First-principles data

PET-OMat-S (machine-learned potential) run on NiCo3Si8 in #166 finished: cell volume (hexagonal axes, 36 atoms) = 463.3 Å³, volume per atom = 12.87 Å³
r²SCAN+rVV10 run on Na2SbAsSe4 in P-1 finished: cell volume = 425.8 Å³, number of formula units Z = 2, volume per atom = 26.61 Å³